Computed values

DFT (PBEsol) predicts that MgLa2SiO6 [I4/m] (-2.4% biaxial strain in the (001) plane) has a lowest zone-center optical phonon frequency (negative if imaginary) of 84.44 cm-1, a mean high-frequency relative permittivity of 4.764, a n∞ (orientational average) of 2.183 and a linear birefringence (e-ray index minus o-ray index) of 0.058.